DFT results

MgBr$_{2}$·H$_{2}$O [Pnma]; r²SCAN+rVV10; mean Bader basin volume (Mg) 5.6 Å³; mean Bader basin volume (O) 18.9 Å³; mean Bader basin volume (H) 2.2 Å³; mean Bader basin volume (Br) 37.2 Å³
tetragonal NbPt₆V [P4/mmm, No. 123]; DFT-r2SCAN; mean Bader basin volume (Nb) 11.5 Å³; mean Bader basin volume (V) 9.6 Å³; mean Bader basin volume (Pt) 16.9 Å³
Sr$_{2}$Ni$_{2}$Ir [Immm]; DFT-r2SCAN; mean Bader basin volume (Sr) 18.9 Å³; mean Bader basin volume (Ni) 19.0 Å³; mean Bader basin volume (Ir) 28.8 Å³
La$_{4}$ZnTe$_{3}$ [Cmmm]; r²SCAN+rVV10; mean Bader basin volume (La) 25.4 Å³; mean Bader basin volume (Zn) 36.2 Å³; mean Bader basin volume (Te) 42.2 Å³
Sc$_{3}$ZnN [R$\bar{3}$c]; DFT-r2SCAN; mean Bader basin volume (Sc) 12.0 Å³; mean Bader basin volume (Zn) 33.3 Å³; mean Bader basin volume (N) 14.5 Å³
C5H12ClN [P21/c]; r²SCAN+rVV10; mean Bader basin volume (C) 10.1 Å³; mean Bader basin volume (H) 5.7 Å³; mean Bader basin volume (N) 12.6 Å³; mean Bader basin volume (Cl) 33.6 Å³
V$_{4}$Mo$_{2}$C$_{3}$As$_{3}$ [C2/c]; DFT-r2SCAN; mean Bader basin volume (V) 8.7 Å³; mean Bader basin volume (Mo) 12.5 Å³; mean Bader basin volume (C) 10.8 Å³; mean Bader basin volume (As) 18.6 Å³
ScMgAl4 [F-43m]; DFT-r2SCAN; mean Bader basin volume (Sc) 13.1 Å³; mean Bader basin volume (Mg) 6.8 Å³; mean Bader basin volume (Al) 22.3 Å³
NiPtTe$_{2}$ [P3m1]; r²SCAN+rVV10; mean Bader basin volume (Ni) 11.8 Å³; mean Bader basin volume (Pt) 20.8 Å³; mean Bader basin volume (Te) 28.5 Å³
CaTeO4 [P2/c]; DFT-r2SCAN; mean Bader basin volume (Ca) 11.7 Å³; mean Bader basin volume (Te) 9.0 Å³; mean Bader basin volume (O) 14.6 Å³
Ba$_{2}$CeNbO$_{6}$ [C2/m]; r²SCAN+U; mean Bader basin volume (Ba) 23.6 Å³; mean Bader basin volume (Ce) 17.1 Å³; mean Bader basin volume (Nb) 8.9 Å³; mean Bader basin volume (O) 14.5 Å³
BaPuTi$_{2}$O$_{6}$ [P4/mmm]; r²SCAN+U; mean Bader basin volume (Ba) 20.8 Å³; mean Bader basin volume (Pu) 17.8 Å³; mean Bader basin volume (Ti) 7.0 Å³; mean Bader basin volume (O) 11.9 Å³